## CaRuCuSi2, (100) film, about 8 Å thick, with La for the outermost Ca
DFT-PBEsol results
mean nearest-neighbor separation: 2.444 Å
thickness d from the bottommost to the topmost atom: 6.454 Å
substituent–host NN distance in the slab: 2.913 Å